Computed values

At the r2SCAN level, the 121Sb Mössbauer effect in Ca3Cu4Sb4 (space group #164) shows an average Mössbauer isomer shift (IS) referenced to InSb of 1.54 mm/s.

At the r2SCAN level, the 121Sb Mössbauer effect in LaRhPtSb2 (space group #129) shows an average Mössbauer isomer shift (IS) referenced to InSb of 0.92 mm/s.

At the r2SCAN level, the 121Sb Mössbauer spectrum of BaAu6Sb4 (space group P-6) shows an average Mössbauer isomer shift (IS) referenced to InSb of -1.95 mm/s.

At the r2SCAN+rVV10 level, the 121Sb Mössbauer spectrum of KCa2Cd2Sb3 (space group Pnma) shows an average Mössbauer isomer shift (IS) referenced to InSb of 1.01 mm/s.

At the r2SCAN level, the 121Sb Mössbauer effect in CoRhSb6 (space group #12) shows an average Mössbauer isomer shift (IS) referenced to InSb of -0.57 mm/s.